Computed values

When ScCoRu (space group Imma) is calculated with DFT-r2SCAN, the states at the Fermi level is 0.49 per eV per atom.
When Sr3BiAlO6 (space group P2_1/c) (temperature: 300 K) is calculated with DFT-r2SCAN, the frequency below which heat is carried (50%) is 51 cm-1 and the frequency below which heat is carried (90%) is 415 cm-1.
When CuTaSe2 (space group P6_3mc) is calculated with r2SCAN+rVV10, the density is 9.07 g/cm³, the energy above competing phases is 99 meV/atom and the cohesive energy is 5.07 eV/atom.
When conduction-band electrons in CaAg6F8 (space group R-3) is calculated with r2SCAN+SOC (remark: The undoped crystal's own electrons and holes change the coefficient by 10 μV/K or more up to 10¹⁸ per cm³ at 900 K, and the second set's often at heavier doping and lower temperature too. Those values hang on the gap, and on giving electrons and holes the same relaxation time. r2SCAN usually makes a gap too narrow. HSE06 gives these bands a gap of 2.36 eV), the Seebeck coefficient at 300 K (doping 1e+18 per cm³) is -414 μV/K, the Seebeck coefficient at 300 K (doping 1e+19 per cm³) is -222 μV/K and the Seebeck coefficient at 300 K (doping 1e+20 per cm³) is -74 μV/K.